formula	method	result
P41212 TeO2(110) on P2/c LuTaO4(010)	r2SCAN+rVV10	work of separation 0.568 J/m²; shortest distance across 2.16 Å; interface dipole -1.36 eV
orthorhombic Bi₂SiO₅(100) on cubic ZnS(100)	r2SCAN+rVV10	work of separation 1.52 J/m²; shortest distance across 1.98 Å